First-principles data

- 1T-RhTe2 (P-3m1): r2SCAN+D4 exfoliation energy 42.6 meV/Å², exfoliation energy without the dispersion term 25.2 meV/Å²
- orthorhombic Ba$_2$P (Cmce, no. 64): r2SCAN+rVV10 exfoliation energy 34.6 meV/Å², exfoliation energy 215 meV/atom, exfoliation energy from a better stacking 34.8 meV/Å²
- orthorhombic AuGeSe (Pbcn, no. 60): r2SCAN+D4 exfoliation energy 23.4 meV/Å², exfoliation energy without the dispersion term 9.14 meV/Å²
- triclinic Ge$_8$TeSe$_7$ (P-1, no. 2): r2SCAN+D4 exfoliation energy 25.8 meV/Å²
- monoclinic MgGeS$_3$ (P2$_1$/c, no. 14): r2SCAN+rVV10 exfoliation energy 13.0 meV/Å², exfoliation energy 37 meV/atom, layer ionisation energy 6.93 eV, layer electron affinity 3.80 eV, layer thickness between outermost nuclei 7.90 Å
- monoclinic C$_9$H$_8$MnO$_6$ (P2$_1$, no. 4): r2SCAN+rVV10 exfoliation energy 19.4 meV/Å², exfoliation energy 19 meV/atom, layer ionisation energy 4.10 eV, layer electron affinity 1.76 eV
- monoclinic Rh$_2$Nb$_4$Te$_{13}$ (C2/m, no. 12): r2SCAN+D4 exfoliation energy 17.9 meV/Å², exfoliation energy without the dispersion term 5.24 meV/Å²